Calculations on Ca2BiH [P4/nmm] with r2SCAN yield a phonon cut-off frequency ν_max of 1019 cm^-1, a highest Γ-point LO phonon wavenumber of 1018 cm^-1, a mean phonon frequency of 297 cm^-1, a Debye temperature from the mean lattice vibrational frequency of 570 K, a largest phonon band gap of 431 cm^-1 and a zero-point energy of 55.2 meV atom⁻¹.

Calculations on ZrTi3Si4 [Cm] with r²SCAN+D3(BJ) yield an atomic volume of 15.3 Å^3/atom.

With r2SCAN, we obtain for Cu10SnGe [C2/m] (at 1.5 GPa) an average DOS within approximately ±0.4 eV of the Fermi level of 0.274 states/eV per atom.

Calculations on AcZnAl3 [I4mm] with r2SCAN yield a real part ε1 of the complex permittivity for 633 nm light of 2.0 and an imaginary relative permittivity (2nk) at 633 nm of 30.

With r2SCAN, we obtain for FeCoSn2 [P2/m] an occupation n_5p per Sn atom of 2.8 and a normalized first moment of the occupied Sn 5p projected density of states about EF of -3.76 eV.

With r²SCAN+D3(BJ), we obtain for CdMg7O8 [P3m1] a lowest Γ-point phonon frequency excluding acoustic modes (imaginary reported as negative) of 100.2 cm^-1, a mean electronic dielectric constant ε∞ of 3.041, a zero-frequency electronic refractive index (directional average) of 1.744 and a birefringence (ne − no) of 0.029.

With r²SCAN+rVV10, we obtain for Y3AsTe3 [P63/m] a bulk modulus divided by modulus of rigidity of 1.68, a longitudinal sound velocity vL of 3.62 km/s, a transverse acoustic velocity of 2.09 km/s, a vm of 2.32 km/s, a T_Debye of 208 K and a κL,min of 0.39 W/m·K.

Calculations on the oxygen vacancy in BaTiO3 (barium titanium oxide) [C2221] (4b site (0, 0.52, 0.25)) with r²SCAN with HSE06 band edges (remark: further charges may be stable) yield a transition level ε(+/2+) measured from the VBM of 3.59 eV, a transition level ε(+/2+) measured down from the CBM of 0.01 eV, a transition level ε(0/+) measured from the VBM of 3.60 eV and a transition level ε(0/+) measured down from the CBM of 0.00 eV.

With r²SCAN+rVV10, we obtain for C10H4N2S4 [P21/c] a ∂Eg/∂p of -50.0 meV/GPa, a theoretical volume deformation potential of the band gap aV of 0.60 eV, a theoretical direct-gap volume deformation potential aV of 0.50 eV and a B of 11.9 GPa.

Calculations on Nb vacancy in Li3NbO4 [P2/c] with r²SCAN with HSE06 band edges (remark: further charges may be stable) yield a number of unpaired electrons in the 0 charge state of 1, a number of unpaired electrons in the -1 charge state of 0.00, a number of unpaired electrons in the -2 charge state of 1, a number of unpaired electrons in the -4 charge state of 1 and a number of unpaired electrons in the -5 charge state of 0.00.

Calculations on Tl3(HSeO4)(SeO4) [Cm] with r2SCAN yield an energy above the convex hull of 5 meV atom⁻¹, a cohesive energy per atom of 3.48 eV atom⁻¹, a crystallographic density Dx of 6.35 g cm⁻³ and a heat of formation with spin-orbit effects included of -0.841 eV atom⁻¹.

With r²SCAN+U, we obtain for Cs2Zn3NpF12 [R-3m] a volume magnetization μ0M of 0.11 T.

Calculations on InGaB3As5 [Cm] with PBEsol yield an atomic volume of 17.6 Å^3/atom.

With r²SCAN+U, we obtain for MnTi(PO4)2 [P21/m] a conduction-band effective mass of 13.00 m_e.

Calculations on holes in Y2OS2 [P21/c] with HSE06 + spin-orbit coupling yield a S at carrier concentration 1e+18 cm⁻³ and T = 900 K of 727 uV/K, a S at carrier concentration 1e+19 cm⁻³ and T = 900 K of 529 uV/K, a S at carrier concentration 1e+20 cm⁻³ and T = 900 K of 334 uV/K and a S at carrier concentration 1e+21 cm⁻³ and T = 900 K of 162 uV/K.

Calculations on AuAgCl6 [P312] (at p = 0.5 GPa) with HSE06 yield a theoretical energy band gap of 1.17 eV.